Simulation summary

Co-Pt compound Co7Pt [No. 225]
functional: GGA-PBEsol
near-Fermi-level density of states (DOS, window half-width ≈ 0.4 eV): 1.161 states/eV per atom
near-E_F spin polarization: -60.50 %
Voigt–Reuss–Hill shear modulus: 112.4 GPa
VRH Young's modulus: 290.3 GPa
elastic tensor component C11: 320.3 GPa
elastic tensor component C12: 188.2 GPa

Sc-Ir-Pd compound Sc4IrPd3 [No. 123], silver-for-palladium substitution (14-fold site), 1 out of 12
functional: r²SCAN+rVV10+SOC
near-Fermi-level density of states (DOS, window half-width ≈ 0.4 eV): 0.615 states/eV per atom

La-Y-Ag-Cu compound LaYAgCu [No. 99], cadmium-for-copper substitution, 1 out of 8
functional: HSE06
near-Fermi-level density of states (DOS, window half-width ≈ 0.4 eV): 0.672 states/eV per atom

NbW3Ni4Ge4 [Pm], -0.75% biaxial strain in the (001) plane
functional: HSE03+SOC
near-Fermi-level density of states (DOS, window half-width ≈ 0.4 eV): 0.327 states/eV per atom

ordered Ta1.5Nb1.5C2 [No. 38]
functional: mBEEF
near-Fermi-level density of states (DOS, window half-width ≈ 0.4 eV): 0.401 states/eV per atom
mixing energy relative to Nb3C2 and Ta3C2 in the P4/mbm structure: 4.080 meV atom⁻¹

CoAsS [No. 31], chlorine-for-sulfur substitution, 1 out of 8
functional: HISS
near-Fermi-level density of states (DOS, window half-width ≈ 0.4 eV): 0.311 states/eV per atom

Li3MgIr4Zn4 [Cm]
functional: r²SCAN
near-Fermi-level density of states (DOS, window half-width ≈ 0.4 eV): 0.578 states/eV per atom

La4InCl5 (lanthanum indium chloride) [No. 2], neutral chlorine interstitial, supercell size: 30 atoms
functional: r²SCAN
near-Fermi-level density of states (DOS, window half-width ≈ 0.4 eV): 0.450 states/eV per atom